crystal  symmetry  functional  reflectance at a wavelength of 450 nm [%]  reflectance at a wavelength of 550 nm [%]  reflectance at a wavelength of 633 nm [%]  reflectance at a wavelength of 650 nm [%]
Tm2Au2In  P4/mbm  DFT (r2SCAN)  45  55  69  69
Sr2Cu3AuGa4  P-4m2  DFT (r2SCAN)  64  72  75  75